PdSnSeS2 (C2/m)
functional: HSE
remark: doubtful: it includes the strain energy of another functional's geometry
mixing energy relative to PdSnSe3 and PdSnS3 in the C2/m structure: -5.537 meV atom⁻¹